{"compound": "V2WFe", "space_group": "P4/mmm, no. 123", "method": "DFT (r2SCAN)", "unit cell volume (Z = 1) [Å³]": 54.32, "volume per atom [Å³]": 13.58}
{"compound": "Sc12Co6Te", "space_group": "Im-3, no. 204", "method": "DFT (r2SCAN)", "unit-cell volume [Å³]": 729.6, "number of atoms in the cell": 38, "volume per atom [Å³]": 19.20}